compound; symmetry; theory; bulk elastic modulus [GPa]; expt.
Ba₃(BO₃)Br₃; P1̄; r2SCAN+rVV10; 37; -
LiZnNO₄; I4̄; DFT (PBEsol); 84; -
Ag₂Pd₃Sn₂; R3m; DFT (PBEsol); 128; -
Ti₃TaAl₂N₂; P3m1; DFT (r2SCAN); 182; -
anti-Ruddlesden-Popper Ca₄Sb₂O; I4/mmm; r2SCAN+rVV10; 55; -
bismuthinite (bismuth trisulfide); Pnma; DFT (PBEsol); 38; bulk modulus 36.6 GPa
La₈AuAl₂; C2/m; DFT (r2SCAN); 38; -
Rh₅Ge₃; Cmmm; PET-OMat-S (machine-learned potential); 184; -
Mg₆CoVO₈; P4/mmm; r2SCAN+U; 172; -
LHO (La₂Hf₂O₇); C2/m; DFT (r2SCAN); 109; -
La2Au5Al8Si2; Cmmm; DFT (r2SCAN); 109; -
Sc₁₁Os₄; Fm3̄m; DFT (r2SCAN); 107; -
Sr2Au4Ge3As; P-4m2; DFT (r2SCAN); 81; -
Ba₂InO₄; I4/mmm; DFT (r2SCAN); 96; -
Mg₇MnO₈; P4/mmm; rigid-ion Morse (force field); 162; -
Al₄BP₅; I4̄m2; GFN1-xTB (tight binding); 82; -